Simulation summary

C2H14F4O5TeZr in No. 2; rVV10; volume of the unit cell (54 atoms) 539.2 Å³; volume per atom 9.986 Å³
dicopper tin trisulfide in No. 9; PBEsol; conventional cell volume 471.5 Å³; number of formula units Z 4; volume per atom 19.65 Å³